crystal	symmetry	method	result	expt.
NbGaBa$_{2}$O$_{6}$	Fm$\bar{3}$m, #225	HSE06 hybrid DFT	calculated least direct gap 4.83 eV; calculated band gap with spin-orbit coupling 4.80 eV	-
CuLi$_{2}$Cl$_{3}$	Imm2, #44	HSE06 hybrid DFT	calculated least direct gap 4.16 eV; calculated band gap with spin-orbit coupling 4.13 eV	-
β-NaFeO2-type zinc germanium dinitride	-	HSE06 hybrid DFT	calculated least direct gap 3.21 eV; calculated band gap with spin-orbit coupling 3.21 eV	band gap = 3.3 eV (orthorhombic, direct), band gap = 3.3 eV (orthorhombic)
24R-SiC	R3m	HSE06 hybrid DFT	calculated least direct gap 3.81 eV	SiC (3C, F-43m): smallest direct gap = 5.8 eV (X5v-X1c critical point transition, assigned with band calculation, reflectivity)